Calculated properties

[r2SCAN+U+rVV10] CoHPO3·H2O [Pca21]: density = 2.96 g/cm³, energy above competing phases = 11 meV/atom
[r²SCAN] (012) CoGe surface [No. 14]: work function = 4.55 eV